Calculated properties

PBEsol+DMFT run on tetragonal Hf3VC4 (space group I4/mmm, tetragonal) finished: electronic specific heat coefficient = 7.744 mJ/(mol K²)
r2SCAN meta-GGA run on CuAu7 (space group Fm-3m) finished: energy above the convex hull = 22 meV per atom, E_coh per atom = 3.48 eV per atom, density of states at the Fermi energy = 0.26 per eV per atom, unrenormalized Sommerfeld coefficient γ0 = 4.96 mJ/(mol K²), crystallographic density Dx = 17.72 g/cm³, ΔEf with SOC = 0.000 eV per atom
r2SCAN meta-GGA run on Zr2MoRu (space group P4/mmm) finished: energy above the convex hull = 98 meV per atom, E_coh per atom = 6.14 eV per atom, density of states at the Fermi energy = 0.78 per eV per atom, unrenormalized Sommerfeld coefficient γ0 = 7.36 mJ/(mol K²), crystallographic density Dx = 8.79 g/cm³
r2SCAN meta-GGA run on 4H-SiC (space group P63mc), at 7.5 GPa finished: 298.15 K entropy = 15.700 J/(mol K); vs expt.: SiC (phase not stated) at ambient pressure: standard entropy 16.61 J/(mol K) (298.15 K)
r2SCAN, harmonic, at constant volume run on hexagonal Ti3SnN2 (space group P63/mmc, hexagonal) finished: harmonic heat capacity at 298 K by r2SCAN = 121.8 J/(mol K)
r2SCAN meta-GGA run on orthorhombic Sc4FeGe8 (space group Pmm2, orthorhombic) finished: energy above the convex hull = 77 meV per atom, E_coh per atom = 4.47 eV per atom, density of states at the Fermi energy = 0.35 per eV per atom, unrenormalized Sommerfeld coefficient γ0 = 10.5 mJ/(mol K²), crystallographic density Dx = 5.82 g/cm³
PBEsol+DMFT run on Hf2ZrTiN4 (space group Pmmm) finished: electronic specific heat coefficient = 7.688 mJ/(mol K²)
PBEsol+DMFT run on B2 CoGa (space group Pm-3m, cubic) finished: electronic specific heat coefficient = 3.726 mJ/(mol K²)
r2SCAN meta-GGA run on orthorhombic Nb3CuC (space group Cmcm, orthorhombic) finished: E_coh per atom = 6.46 eV per atom, density of states at the Fermi energy = 0.81 per eV per atom, unrenormalized Sommerfeld coefficient γ0 = 9.55 mJ/(mol K²), crystallographic density Dx = 8.12 g/cm³
PBEsol+DMFT run on rhombohedral LaYCu2O6 (space group R32, rhombohedral) finished: electronic specific heat coefficient = 5.68 mJ/(mol K²)
r2SCAN meta-GGA run on Mg3VAu12 (space group P4/mmm) finished: energy above the convex hull = 53 meV per atom, E_coh per atom = 3.47 eV per atom, density of states at the Fermi energy = 0.42 per eV per atom, unrenormalized Sommerfeld coefficient γ0 = 16.0 mJ/(mol K²), crystallographic density Dx = 14.94 g/cm³, ΔEf with SOC = -0.299 eV per atom
r2SCAN+rVV10, harmonic, at constant volume run on tetragonal Ba8P5H (space group I-4, tetragonal), element: H finished: harmonic heat capacity at 298 K by r2SCAN = 333 J/(mol K)
PET-OMAD-S (machine-learned potential) run on cubic Nb6SnIr (space group Pm-3, cubic) finished: average linear CTE at 300 K = 7.822 ppm/°C, average Grüneisen parameter at 300 K = 1.826, Cp at 300 K = 193.84 J/(mol K), 298.15 K entropy = 288.64 J/(mol K)
PBEsol+DMFT run on L12 TaRh3 (space group Pm-3m, cubic) finished: electronic specific heat coefficient = 5.368 mJ/(mol K²)
GGA-PBEsol run on BaSrCu4O4 (space group I-4m2) finished: 298.15 K entropy = 317.6 J/(mol K), static refractive index n(0) averaged over directions = 2.484
PBEsol+DMFT run on rock-salt vanadium nitride (VN) (space group Fm-3m, cubic), P = 12 GPa finished: electronic specific heat coefficient = 5.418 mJ/(mol K²); vs expt.: VN (B1, Fm-3m) at ambient pressure: Sommerfeld coefficient 8.6 mJ/(mol K²) (low-temperature specific heat)
r2SCAN meta-GGA run on trigonal Ag2Au7 (space group P-31m, trigonal) finished: energy above the convex hull = 12 meV per atom, E_coh per atom = 3.34 eV per atom, density of states at the Fermi energy = 0.26 per eV per atom, unrenormalized Sommerfeld coefficient γ0 = 5.49 mJ/(mol K²), crystallographic density Dx = 16.85 g/cm³, ΔEf with SOC = -0.039 eV per atom
PBEsol+DMFT run on tetragonal Ti2Mo (space group I4/mmm, tetragonal), (001) slab, slab thickness = 4.7 Å finished: electronic specific heat coefficient = 12.756 mJ/(mol K²)
PBEsol+DMFT run on tetragonal Co3Pt (space group I4/mmm, tetragonal) finished: electronic specific heat coefficient = 58.16 mJ/(mol K²)
r2SCAN+rVV10 run on BaCaZnP2 (space group Cmc21) finished: molar heat capacity at constant volume at 50 K = 35.0 J/(mol K), molar heat capacity at constant volume at 100 K = 75.5 J/(mol K), molar heat capacity at constant volume at 200 K = 107.5 J/(mol K), molar heat capacity at constant volume at 298 K = 116.5 J/(mol K), molar heat capacity at constant volume at 600 K = 122.5 J/(mol K), molar heat capacity at constant volume at 1000 K = 124.0 J/(mol K)
r2SCAN meta-GGA run on La6FeGe2S14 (space group P3) finished: molar heat capacity at constant volume at 50 K = 152 J/(mol K), molar heat capacity at constant volume at 100 K = 331 J/(mol K), molar heat capacity at constant volume at 200 K = 481 J/(mol K), molar heat capacity at constant volume at 298 K = 527 J/(mol K), molar heat capacity at constant volume at 600 K = 561 J/(mol K), molar heat capacity at constant volume at 1000 K = 568 J/(mol K)
r2SCAN meta-GGA run on hexagonal TaAu5 (space group P-62m, hexagonal) finished: energy above the convex hull = 24 meV per atom, E_coh per atom = 4.21 eV per atom, density of states at the Fermi energy = 0.32 per eV per atom, unrenormalized Sommerfeld coefficient γ0 = 4.56 mJ/(mol K²), crystallographic density Dx = 18.62 g/cm³, ΔEf with SOC = -0.052 eV per atom
r2SCAN meta-GGA run on triclinic Ba2GaF8 (space group P-1, triclinic) finished: energy above the convex hull = 68 meV per atom, E_coh per atom = 4.59 eV per atom, density of states at the Fermi energy = 0.61 per eV per atom, unrenormalized Sommerfeld coefficient γ0 = 15.7 mJ/(mol K²), crystallographic density Dx = 5.11 g/cm³
PET-OMAD-S (machine-learned potential) run on cubic LaAgSn (space group F-43m, cubic) finished: lowest optical phonon frequency at Γ (imaginary shown as negative) = 116.0 cm-1, average linear CTE at 300 K = 18.09 ppm/°C, average Grüneisen parameter at 300 K = 2.420, Cp at 300 K = 76.26 J/(mol K), 298.15 K entropy = 141.87 J/(mol K)
r2SCAN+U run on rhombohedral RbMn3(CO3)4 (space group R32, rhombohedral) finished: energy above the convex hull = 37 meV per atom, density of states at the Fermi energy = 0.23 per eV per atom, unrenormalized Sommerfeld coefficient γ0 = 10.8 mJ/(mol K²), crystallographic density Dx = 3.54 g/cm³
PBEsol+DMFT run on monoclinic CaLa2Ni2 (space group P2/m, monoclinic) finished: electronic specific heat coefficient = 11.955 mJ/(mol K²)
r2SCAN meta-GGA run on Ba2Zn3Al5 (space group P-4m2) finished: energy above the convex hull = 30 meV per atom, E_coh per atom = 2.90 eV per atom, density of states at the Fermi energy = 0.45 per eV per atom, unrenormalized Sommerfeld coefficient γ0 = 10.6 mJ/(mol K²), crystallographic density Dx = 4.42 g/cm³
PBEsol+DMFT run on Pd5BiSe2 (space group I4/mmm), sheet, 3 layers finished: electronic specific heat coefficient = 10.048 mJ/(mol K²)
PBEsol+DMFT run on rhombohedral Nb2AlC (space group R-3m, rhombohedral), (0001) biaxial strain, ε = +3% finished: electronic specific heat coefficient = 4.964 mJ/(mol K²); vs expt.: unstrained Nb2AlC (MAX phase, P63/mmc): Sommerfeld coefficient 6 mJ/(mol K²) (low-temperature heat capacity)
r2SCAN+rVV10 run on monoclinic Ba5SrS6 (space group C2/m, monoclinic) finished: molar heat capacity at constant volume at 50 K = 113 J/(mol K), molar heat capacity at constant volume at 100 K = 215 J/(mol K), molar heat capacity at constant volume at 200 K = 274 J/(mol K), molar heat capacity at constant volume at 298 K = 287 J/(mol K), molar heat capacity at constant volume at 600 K = 296 J/(mol K), molar heat capacity at constant volume at 1000 K = 298 J/(mol K)
r2SCAN+rVV10 run on tetragonal Am2Bi (space group I4/mmm, tetragonal) finished: energy above the convex hull = 0.0 meV per atom, E_coh per atom = 3.37 eV per atom, density of states at the Fermi energy = 0.55 per eV per atom, unrenormalized Sommerfeld coefficient γ0 = 3.87 mJ/(mol K²), crystallographic density Dx = 11.96 g/cm³, ΔEf with SOC = -0.716 eV per atom
PBEsol+DMFT run on tetragonal CaRu2BSi2 (space group P4/mmm, tetragonal) finished: electronic specific heat coefficient = 5.424 mJ/(mol K²)